First-principles data

V$_{3}$As$_{2}$O$_{9}$ (P4bm), calculated at 300 K
functional: r2SCAN+U+rVV10
wavenumber below which vibrational modes carry 50% of the heat current: 65 cm-1
wavenumber below which vibrational modes carry 90% of the heat current: 162 cm-1

FeCu$_{2}$SiS$_{4}$ (I-42m), calculated at 300 K
functional: DFT-r2SCAN
wavenumber below which vibrational modes carry 50% of the heat current: 42 cm-1
wavenumber below which vibrational modes carry 90% of the heat current: 78 cm-1